We ran the Bethe-Salpeter equation (on r2SCAN's bands) on PtS2Cl6 (P-1) and found that its total oscillator strength of the first bright exciton is 0.17 per nm³, its height of the lowest singlet exciton above the lowest triplet is 424.5 meV, its binding energy of the lowest singlet exciton by the Bethe-Salpeter equation is 0.854 eV and its height of the first bright exciton above the lowest singlet is 64 meV.